Task: estimate the SevenNet-l3i5 (machine-learned potential) result for Mg4Zn3O7 (R-3m).
Answer: unit cell volume (hexagonal axes, Z = 3) 415.1 Å³

Q: What does PET-OMat-S+D3(BJ) (machine-learned potential) give for copper(III) fluoride (C2/m)?
A: The volume of the unit cell is 200.9 Å³ and the number of formula units Z is 4.

Q: What does r²SCAN give for Mg3MoAs2S2 (P63/mmc)?
A: The unit cell volume is 284.6 Å³, the number of atoms in the cell is 16 and the volume per atom is 17.79 Å³.

Q: What does PBEsol give for sodium iodide (F-43m)?
A: The volume of the unit cell (Z = 4) is 352.1 Å³.